Simulation summary

Within r²SCAN, Lu2IrH2 (space group I4/mmm, no. 139) is found to have a total magnetic moment per atom of 0.00 μB per atom. Within r²SCAN, La2SnS4 (space group I-42d, no. 122) is found to have a total magnetic moment per atom of 0.00 μB per atom. YFe2B2 (space group Fddd) was studied in GGA-PBE, where its total magnetic moment per atom equals 0.04 μB per atom. Within r²SCAN, Ni8MnS8 (space group Fm-3m) is found to have a total magnetic moment per atom of 0.05 μB per atom. Within r2SCAN+rVV10, B28O41Cl2 (space group C2, no. 5) is found to have a total magnetic moment per atom of 0.00 μB per atom. Within r2SCAN+rVV10, LaNd2Ta3O12 (space group Cmc21) (remark: 4f moments left out) is found to have a total magnetic moment per atom of 0.00 μB per atom. Ba2GaNbO6 (space group Fm-3m) was studied in r2SCANh, where its total magnetic moment per atom equals 0.00 μB per atom. TiRh2Zn (space group Fm-3m) was studied in r²SCAN, where its total magnetic moment per atom equals 0.00 μB per atom. TlLa2CuSe4 (space group Cmcm, no. 63) was studied in r²SCAN, where its total magnetic moment per atom equals 0.00 μB per atom. Experiment gives MnFe2O4 (Fd-3m) a saturation moment per atom of 0.657 μB (spinel). spinel MnFe2O4 was studied in GGA-PBE, where its total magnetic moment per atom equals 0.71 μB per atom. Within r²SCAN, orthorhombic Ba2SiO4 is found to have a total magnetic moment per atom of 0.00 μB per atom. Within r2SCAN+rVV10, K3TaSe2S2 (space group Fmm2, no. 42) is found to have a total magnetic moment per atom of 0.00 μB per atom.